* RaSr₂Cd₆As₆ in #162: DFT-r2SCAN unit cell volume (15 atoms) 404.7 Å³